First-principles data

zinc tin trioxide (ZnSnO3), isolated sheet, two layers, parallel, O over Zn; r²SCAN+D3(BJ); interlayer binding energy of the bilayer: 0.542 J/m²